First-principles data

beta-germanium diselenide in P2₁/c by HSE06 -> theoretical least direct gap 2.44 eV; vs lab value: band gap 2.5 eV (crystalline)
CdHClF₂ in P2₁/m by r²SCAN+rVV10 -> theoretical least direct gap 3.41 eV